DFT results

Fe2La2O7 (Fd-3m) was studied in r²SCAN, where its energy above hull equals 97 meV/atom, its cohesive energy equals 5.83 eV/atom, its states at Fermi level equals 0.10 per eV per atom, its unenhanced Sommerfeld coefficient equals 2.6 mJ/(mol K²) and its density equals 6.03 g/cm³.